When intermetallic CaYGa2 (space group Fm-3m) is calculated with r2SCAN meta-GGA, the Re(ε) at 633 nm is 7.0 and the Im(ε) at 633 nm is 24.

When Zr2Pt9Bi (space group P4/mmm) is calculated with r2SCAN meta-GGA, the Re(ε) at 633 nm is 12 and the Im(ε) at 633 nm is 38.

When intermetallic La3Pd2Cu3 (space group Cmcm) is calculated with r2SCAN meta-GGA, the Re(ε) at 633 nm is -4.7 and the Im(ε) at 633 nm is 11.

We ran r2SCAN meta-GGA on Y2PtSe (space group R-3m) and found that its Re(ε) at 633 nm is -0.99 and its Im(ε) at 633 nm is 6.2.